* VTiBa2O6 (P4/mmm): PET-OMat-S (machine-learned potential) cell volume 129.9 Å³, number of formula units Z 1
* Al2Ga2Cd3ZnCa2 (C2): SevenNet-0 (machine-learned potential) cell volume 443.0 Å³, number of formula units Z 2
* TaTi4C5 (I4/m): GGA-PBEsol cell volume (20 atoms) 202.5 Å³
* face-centered cubic Pd: GGA-PBEsol cell volume (4 atoms) 58.20 Å³, volume per atom 14.55 Å³
* Mn2CdHgS3Se (Pm): MACE-MPA-0 (machine-learned potential) (remark: not the ground state) cell volume (8 atoms) 201.3 Å³
* NiPdSi2 (P21/m): MACE-MPA-0 (machine-learned potential) cell volume 107.1 Å³, number of atoms in the cell 8, volume per atom 13.39 Å³
* ThBe2B2O7 (Pnma): r2SCAN meta-GGA cell volume (Z = 4) 401.8 Å³
* La3CI6 (P-1): r2SCAN+rVV10 cell volume 788.6 Å³, number of formula units Z 2
* Al3Ho4Li (I4/mmm): r2SCAN meta-GGA cell volume 370.1 Å³, number of formula units Z 2, volume per atom 23.13 Å³
* wurtzite AlSb (P63mc): AM05 cell volume 118.7 Å³, number of atoms in the cell 4, volume per atom 29.67 Å³
* TiZr2Lu5N8 (R-3m): r2SCAN meta-GGA cell volume (hexagonal axes, Z = 3) 593.8 Å³, volume per atom 12.37 Å³
* AlCu3Y2 (Cm): GGA-PBEsol cell volume (Z = 2) 215.2 Å³